[GGA-PBEsol] RbNa2CuO2 (space group Pnnm): lowest optical phonon frequency at Γ (imaginary shown as negative) = 43.95 cm^-1, direction-averaged optical dielectric constant = 3.555, polarization-averaged long-wavelength refractive index = 1.885
[PBE0] K2NiF4-type Ca2SiO4 (space group I4/mmm): lowest optical phonon frequency at Γ (imaginary shown as negative) = 198.5 cm^-1
[r²SCAN] Zr5W (space group C2/m), lattice parameters set to Ta5W values: lowest optical phonon frequency at Γ (imaginary shown as negative) = 26.97 cm^-1
[HSE] Ti4Zr (space group I4/m): lowest optical phonon frequency at Γ (imaginary shown as negative) = 112.7 cm^-1
[GGA-PBEsol] Ag2InGaTe4 (space group I-4), at 4 GPa: lowest optical phonon frequency at Γ (imaginary shown as negative) = 12.96 cm^-1
[PBEsol0] Ca3Hf2PbO9 (space group P-3m1): lowest optical phonon frequency at Γ (imaginary shown as negative) = -217.1 cm^-1
[N12] SrHfTeO6 (space group P312): lowest optical phonon frequency at Γ (imaginary shown as negative) = 94.62 cm^-1, direction-averaged optical dielectric constant = 3.439, polarization-averaged long-wavelength refractive index = 1.855, optical anisotropy Δn (n_e − n_o) = -0.238
[PET-OMat-S (machine-learned potential)] Ni2CuZn (space group C2/m), on the lattice of Ir2CuZn: lowest optical phonon frequency at Γ (imaginary shown as negative) = 100.7 cm^-1